First-principles data

Boltzmann equation in PET-MAD, on a structure that the potential relaxed and DFT didn't gives trigonal barium nickel cobalt oxide BaNiCo₂O₆ (P3̄1m) (temperature: 300) a mean LTC at 300 K (phonon Boltzmann equation, machine-learned force field) of 20.46 W m⁻¹ K⁻¹, a MLIP-BTE lattice thermal conductivity κ_L in the best-conducting direction at 300 K of 28.83 W m⁻¹ K⁻¹, a lattice thermal conductivity along the least conductive direction at 300 K (BTE, machine-learned potential) of 3.72 W m⁻¹ K⁻¹, a max-to-min anisotropy ratio of the phonon thermal conductivity at 300 K from BTE calculations with a machine-learned force field of 7.75, a direction-averaged LTC in the isotopically pure limit at 300 K (MLP-based phonon BTE) of 21.07 W m⁻¹ K⁻¹ and an average fractional linewidth Γ/ω at T = 300 K from the phonon BTE with an ML potential of 1.0 %.

Boltzmann equation in PET-OMAD (on a structure that the potential relaxed and DFT didn't) gives cubic PtGeS (P2₁3) (temperature: 300) a mean LTC at 300 K (phonon Boltzmann equation, machine-learned force field) of 26.20 W m⁻¹ K⁻¹, a MLIP-BTE lattice thermal conductivity κ_L in the best-conducting direction at 300 K of 26.20 W m⁻¹ K⁻¹, a lattice thermal conductivity along the least conductive direction at 300 K (BTE, machine-learned potential) of 26.2 W m⁻¹ K⁻¹, a max-to-min anisotropy ratio of the phonon thermal conductivity at 300 K from BTE calculations with a machine-learned force field of 1.00, a direction-averaged LTC in the isotopically pure limit at 300 K (MLP-based phonon BTE) of 27.10 W m⁻¹ K⁻¹ and an average fractional linewidth Γ/ω at T = 300 K from the phonon BTE with an ML potential of 0.4 %.

Boltzmann equation in PET-MAD, on a structure that the potential relaxed and DFT didn't predicts that KP2N3F2 (Fdd2) (temperature: 300) has a mean LTC at 300 K (phonon Boltzmann equation, machine-learned force field) of 2.13 W m⁻¹ K⁻¹, a MLIP-BTE lattice thermal conductivity κ_L in the best-conducting direction at 300 K of 2.83 W m⁻¹ K⁻¹, a lattice thermal conductivity along the least conductive direction at 300 K (BTE, machine-learned potential) of 1.46 W m⁻¹ K⁻¹, a max-to-min anisotropy ratio of the phonon thermal conductivity at 300 K from BTE calculations with a machine-learned force field of 1.94, a direction-averaged LTC in the isotopically pure limit at 300 K (MLP-based phonon BTE) of 2.13 W m⁻¹ K⁻¹ and an average fractional linewidth Γ/ω at T = 300 K from the phonon BTE with an ML potential of 2.9 %.

Boltzmann equation in PET-OMat, on a structure that the potential relaxed and DFT didn't predicts that tetragonal rubidium uranium oxide Rb₄UO₅ (I4) (temperature: 300) has a mean LTC at 300 K (phonon Boltzmann equation, machine-learned force field) of 1.38 W m⁻¹ K⁻¹, a MLIP-BTE lattice thermal conductivity κ_L in the best-conducting direction at 300 K of 1.47 W m⁻¹ K⁻¹, a lattice thermal conductivity along the least conductive direction at 300 K (BTE, machine-learned potential) of 1.30 W m⁻¹ K⁻¹, a max-to-min anisotropy ratio of the phonon thermal conductivity at 300 K from BTE calculations with a machine-learned force field of 1.13, a direction-averaged LTC in the isotopically pure limit at 300 K (MLP-based phonon BTE) of 1.39 W m⁻¹ K⁻¹ and an average fractional linewidth Γ/ω at T = 300 K from the phonon BTE with an ML potential of 5.6 %.

Boltzmann equation in PET-MAD, on a structure that the potential relaxed and DFT didn't gives BaCd2P2 (P-3m1) (temperature: 300) a mean LTC at 300 K (phonon Boltzmann equation, machine-learned force field) of 5.47 W m⁻¹ K⁻¹, a MLIP-BTE lattice thermal conductivity κ_L in the best-conducting direction at 300 K of 5.91 W m⁻¹ K⁻¹, a lattice thermal conductivity along the least conductive direction at 300 K (BTE, machine-learned potential) of 4.58 W m⁻¹ K⁻¹, a max-to-min anisotropy ratio of the phonon thermal conductivity at 300 K from BTE calculations with a machine-learned force field of 1.29, a direction-averaged LTC in the isotopically pure limit at 300 K (MLP-based phonon BTE) of 5.70 W m⁻¹ K⁻¹ and an average fractional linewidth Γ/ω at T = 300 K from the phonon BTE with an ML potential of 1.2 %.

Boltzmann equation in PET-MAD, on a structure that the potential relaxed and DFT didn't predicts that NaCuO (P4/mmm) (temperature: 300) has a mean LTC at 300 K (phonon Boltzmann equation, machine-learned force field) of 10.04 W m⁻¹ K⁻¹, a MLIP-BTE lattice thermal conductivity κ_L in the best-conducting direction at 300 K of 23.29 W m⁻¹ K⁻¹, a lattice thermal conductivity along the least conductive direction at 300 K (BTE, machine-learned potential) of 3.42 W m⁻¹ K⁻¹, a max-to-min anisotropy ratio of the phonon thermal conductivity at 300 K from BTE calculations with a machine-learned force field of 6.81, a direction-averaged LTC in the isotopically pure limit at 300 K (MLP-based phonon BTE) of 10.11 W m⁻¹ K⁻¹ and an average fractional linewidth Γ/ω at T = 300 K from the phonon BTE with an ML potential of 3.1 %.

Boltzmann equation in PET-MAD, on a structure that the potential relaxed and DFT didn't predicts that tetragonal radium tin phosphide RaSn₂P₂ (P4₂mc) (temperature: 300) has a mean LTC at 300 K (phonon Boltzmann equation, machine-learned force field) of 0.83 W m⁻¹ K⁻¹, a MLIP-BTE lattice thermal conductivity κ_L in the best-conducting direction at 300 K of 0.91 W m⁻¹ K⁻¹, a lattice thermal conductivity along the least conductive direction at 300 K (BTE, machine-learned potential) of 0.79 W m⁻¹ K⁻¹, a max-to-min anisotropy ratio of the phonon thermal conductivity at 300 K from BTE calculations with a machine-learned force field of 1.15, a direction-averaged LTC in the isotopically pure limit at 300 K (MLP-based phonon BTE) of 0.84 W m⁻¹ K⁻¹ and an average fractional linewidth Γ/ω at T = 300 K from the phonon BTE with an ML potential of 2.2 %.

Boltzmann equation in PET-MAD (on a structure that the potential relaxed and DFT didn't) gives monoclinic ruthenium germanide RuGe₂ (C2/m) (temperature: 300) a mean LTC at 300 K (phonon Boltzmann equation, machine-learned force field) of 7.40 W m⁻¹ K⁻¹, a MLIP-BTE lattice thermal conductivity κ_L in the best-conducting direction at 300 K of 8.30 W m⁻¹ K⁻¹, a lattice thermal conductivity along the least conductive direction at 300 K (BTE, machine-learned potential) of 6.10 W m⁻¹ K⁻¹, a max-to-min anisotropy ratio of the phonon thermal conductivity at 300 K from BTE calculations with a machine-learned force field of 1.34, a direction-averaged LTC in the isotopically pure limit at 300 K (MLP-based phonon BTE) of 7.80 W m⁻¹ K⁻¹ and an average fractional linewidth Γ/ω at T = 300 K from the phonon BTE with an ML potential of 1.1 %.

Boltzmann equation in PET-MAD, on a structure that the potential relaxed and DFT didn't predicts that hexagonal Be₄Na₄AsP₃ (P6̄m2) (temperature: 300) has a mean LTC at 300 K (phonon Boltzmann equation, machine-learned force field) of 13.41 W m⁻¹ K⁻¹, a MLIP-BTE lattice thermal conductivity κ_L in the best-conducting direction at 300 K of 18.97 W m⁻¹ K⁻¹, a lattice thermal conductivity along the least conductive direction at 300 K (BTE, machine-learned potential) of 2.27 W m⁻¹ K⁻¹, a max-to-min anisotropy ratio of the phonon thermal conductivity at 300 K from BTE calculations with a machine-learned force field of 8.34, a direction-averaged LTC in the isotopically pure limit at 300 K (MLP-based phonon BTE) of 13.41 W m⁻¹ K⁻¹ and an average fractional linewidth Γ/ω at T = 300 K from the phonon BTE with an ML potential of 1.0 %.

Boltzmann equation in PET-MAD, on a structure that the potential relaxed and DFT didn't predicts that monoclinic bismuth telluride Bi₂Te₃ (P2₁/m) (temperature: 300) has a mean LTC at 300 K (phonon Boltzmann equation, machine-learned force field) of 0.91 W m⁻¹ K⁻¹, a MLIP-BTE lattice thermal conductivity κ_L in the best-conducting direction at 300 K of 1.47 W m⁻¹ K⁻¹, a lattice thermal conductivity along the least conductive direction at 300 K (BTE, machine-learned potential) of 0.38 W m⁻¹ K⁻¹, a max-to-min anisotropy ratio of the phonon thermal conductivity at 300 K from BTE calculations with a machine-learned force field of 3.84, a direction-averaged LTC in the isotopically pure limit at 300 K (MLP-based phonon BTE) of 0.91 W m⁻¹ K⁻¹ and an average fractional linewidth Γ/ω at T = 300 K from the phonon BTE with an ML potential of 3.8 %. Experimentally, Bi2Te3 (R-3m) has a thermal conductivity of 3 W/(m K).

Boltzmann equation in PET-MAD, on a structure that the potential relaxed and DFT didn't predicts that trigonal WLiK₂Sb₃O₁₂ (P312) (temperature: 300) has a mean LTC at 300 K (phonon Boltzmann equation, machine-learned force field) of 3.13 W m⁻¹ K⁻¹, a MLIP-BTE lattice thermal conductivity κ_L in the best-conducting direction at 300 K of 4.40 W m⁻¹ K⁻¹, a lattice thermal conductivity along the least conductive direction at 300 K (BTE, machine-learned potential) of 0.58 W m⁻¹ K⁻¹, a max-to-min anisotropy ratio of the phonon thermal conductivity at 300 K from BTE calculations with a machine-learned force field of 7.52, a direction-averaged LTC in the isotopically pure limit at 300 K (MLP-based phonon BTE) of 3.15 W m⁻¹ K⁻¹ and an average fractional linewidth Γ/ω at T = 300 K from the phonon BTE with an ML potential of 2.8 %.

Boltzmann equation in PET-MAD, on a structure that the potential relaxed and DFT didn't predicts that Ca3PtO4 (Immm) (temperature: 300) has a mean LTC at 300 K (phonon Boltzmann equation, machine-learned force field) of 3.69 W m⁻¹ K⁻¹, a MLIP-BTE lattice thermal conductivity κ_L in the best-conducting direction at 300 K of 4.40 W m⁻¹ K⁻¹, a lattice thermal conductivity along the least conductive direction at 300 K (BTE, machine-learned potential) of 2.78 W m⁻¹ K⁻¹, a max-to-min anisotropy ratio of the phonon thermal conductivity at 300 K from BTE calculations with a machine-learned force field of 1.58, a direction-averaged LTC in the isotopically pure limit at 300 K (MLP-based phonon BTE) of 3.72 W m⁻¹ K⁻¹ and an average fractional linewidth Γ/ω at T = 300 K from the phonon BTE with an ML potential of 4.2 %.

Boltzmann equation in PET-MAD (on a structure that the potential relaxed and DFT didn't) predicts that BiAlTe (P-3m1) (temperature: 300) has a mean LTC at 300 K (phonon Boltzmann equation, machine-learned force field) of 5.50 W m⁻¹ K⁻¹, a MLIP-BTE lattice thermal conductivity κ_L in the best-conducting direction at 300 K of 8.20 W m⁻¹ K⁻¹, a lattice thermal conductivity along the least conductive direction at 300 K (BTE, machine-learned potential) of 0.20 W m⁻¹ K⁻¹, a max-to-min anisotropy ratio of the phonon thermal conductivity at 300 K from BTE calculations with a machine-learned force field of 53.44, a direction-averaged LTC in the isotopically pure limit at 300 K (MLP-based phonon BTE) of 5.80 W m⁻¹ K⁻¹ and an average fractional linewidth Γ/ω at T = 300 K from the phonon BTE with an ML potential of 1.1 %.

Boltzmann equation in PET-MAD, on a structure that the potential relaxed and DFT didn't gives monoclinic AcBO₃ (P2₁/m) (temperature: 300) a mean LTC at 300 K (phonon Boltzmann equation, machine-learned force field) of 2.48 W m⁻¹ K⁻¹, a MLIP-BTE lattice thermal conductivity κ_L in the best-conducting direction at 300 K of 3.22 W m⁻¹ K⁻¹, a lattice thermal conductivity along the least conductive direction at 300 K (BTE, machine-learned potential) of 1.82 W m⁻¹ K⁻¹, a max-to-min anisotropy ratio of the phonon thermal conductivity at 300 K from BTE calculations with a machine-learned force field of 1.77, a direction-averaged LTC in the isotopically pure limit at 300 K (MLP-based phonon BTE) of 2.49 W m⁻¹ K⁻¹ and an average fractional linewidth Γ/ω at T = 300 K from the phonon BTE with an ML potential of 4.3 %.

Boltzmann equation in PET-MAD, on a structure that the potential relaxed and DFT didn't gives orthorhombic cesium sodium titanium oxide Cs₃NaTiO₄ (P2₁2₁2₁) (temperature: 300) a mean LTC at 300 K (phonon Boltzmann equation, machine-learned force field) of 0.53 W m⁻¹ K⁻¹, a MLIP-BTE lattice thermal conductivity κ_L in the best-conducting direction at 300 K of 0.74 W m⁻¹ K⁻¹, a lattice thermal conductivity along the least conductive direction at 300 K (BTE, machine-learned potential) of 0.36 W m⁻¹ K⁻¹, a max-to-min anisotropy ratio of the phonon thermal conductivity at 300 K from BTE calculations with a machine-learned force field of 2.06, a direction-averaged LTC in the isotopically pure limit at 300 K (MLP-based phonon BTE) of 0.53 W m⁻¹ K⁻¹ and an average fractional linewidth Γ/ω at T = 300 K from the phonon BTE with an ML potential of 7.3 %.

Boltzmann equation in PET-MAD, on a structure that the potential relaxed and DFT didn't predicts that LaNbO4 (I41/amd) (temperature: 300) has a mean LTC at 300 K (phonon Boltzmann equation, machine-learned force field) of 5.02 W m⁻¹ K⁻¹, a MLIP-BTE lattice thermal conductivity κ_L in the best-conducting direction at 300 K of 6.80 W m⁻¹ K⁻¹, a lattice thermal conductivity along the least conductive direction at 300 K (BTE, machine-learned potential) of 4.13 W m⁻¹ K⁻¹, a max-to-min anisotropy ratio of the phonon thermal conductivity at 300 K from BTE calculations with a machine-learned force field of 1.65, a direction-averaged LTC in the isotopically pure limit at 300 K (MLP-based phonon BTE) of 5.03 W m⁻¹ K⁻¹ and an average fractional linewidth Γ/ω at T = 300 K from the phonon BTE with an ML potential of 2.9 %.

Boltzmann equation in PET-MAD, on a structure that the potential relaxed and DFT didn't gives rhombohedral silver lanthanum protactinium oxide AgLa₂PaO₆ (R3̄m) (temperature: 300) a mean LTC at 300 K (phonon Boltzmann equation, machine-learned force field) of 6.96 W m⁻¹ K⁻¹, a direction-averaged LTC in the isotopically pure limit at 300 K (MLP-based phonon BTE) of 7.02 W m⁻¹ K⁻¹, an average fractional linewidth Γ/ω at T = 300 K from the phonon BTE with an ML potential of 2.6 %, a proportion of lattice thermal conductivity due to interband phonon tunnelling at 300 K (Boltzmann transport, machine-learned interatomic potential) of 5 %, a 4-phonon scattering normalised by total scattering for heat-transporting modes at 300 K (phonon Boltzmann equation, MLFF) of 6 % and a phonon mean-free-path at a normalised accumulated thermal conductivity of 0.5 at 300 K (Peierls–Boltzmann equation, ML interatomic potential) of 40.1 nm.

Boltzmann equation in PET-MAD (on a structure that the potential relaxed and DFT didn't) predicts that trigonal La₂GeI₂ (P3̄m1) (temperature: 300) has a mean LTC at 300 K (phonon Boltzmann equation, machine-learned force field) of 3.20 W m⁻¹ K⁻¹, a MLIP-BTE lattice thermal conductivity κ_L in the best-conducting direction at 300 K of 4.60 W m⁻¹ K⁻¹, a lattice thermal conductivity along the least conductive direction at 300 K (BTE, machine-learned potential) of 0.30 W m⁻¹ K⁻¹, a max-to-min anisotropy ratio of the phonon thermal conductivity at 300 K from BTE calculations with a machine-learned force field of 14.96, a direction-averaged LTC in the isotopically pure limit at 300 K (MLP-based phonon BTE) of 3.20 W m⁻¹ K⁻¹ and an average fractional linewidth Γ/ω at T = 300 K from the phonon BTE with an ML potential of 1.3 %.

Boltzmann equation in PET-MAD (on a structure that the potential relaxed and DFT didn't) gives MgPtTeO6 (P312) (temperature: 300, grain: 20) a mean LTC at 300 K (phonon Boltzmann equation, machine-learned force field) of 14.50 W m⁻¹ K⁻¹, a MLIP-BTE lattice thermal conductivity κ_L in the best-conducting direction at 300 K of 19.10 W m⁻¹ K⁻¹, a lattice thermal conductivity along the least conductive direction at 300 K (BTE, machine-learned potential) of 5.40 W m⁻¹ K⁻¹, a max-to-min anisotropy ratio of the phonon thermal conductivity at 300 K from BTE calculations with a machine-learned force field of 3.52, a direction-averaged LTC in the isotopically pure limit at 300 K (MLP-based phonon BTE) of 14.80 W m⁻¹ K⁻¹ and an average fractional linewidth Γ/ω at T = 300 K from the phonon BTE with an ML potential of 1.1 %.